Compound, Space group, Case, Functional, Result
orthorhombic Th2O(PO4)2, Cmce, temperature: 300, r2SCAN, lattice thermal conductivity in its best direction at 300 K by the Boltzmann equation in r2SCAN 3.52 W/(m K); mean lattice thermal conductivity with one isotope of each element at 300 K by the Boltzmann equation in r2SCAN 2.56 W/(m K); share of the heat-carrying phonons' scattering that is by four-phonon collisions at 300 K by the Boltzmann equation in r2SCAN 22 %; free path beyond which half of the heat is carried at 300 K by the Boltzmann equation in r2SCAN 21.6 nm
tetragonal NaCuS2, P4/nmm, -, r2SCAN, net magnetic moment 0.00 μB/atom
hexagonal YNi4B, P6/mmm, -, r2SCAN, density 7.62 g/cm³; energy above competing phases -30 meV/atom; cohesive energy 5.28 eV/atom; states at Fermi level 0.38 per eV per atom
orthorhombic CaPbCr2O6, Imm2, -, r2SCAN, largest atomic moment 1.88 μB; magnetisation 0.00 T; size of the spin polarisation at Fermi level 0.0 %